CsDy(C2O4)(SO4)·H2O (space group P21/c) by r2SCAN+rVV10 (remark: 4f levels left out) → hull distance 11 meV per atom, ρ 3.96 g/cm3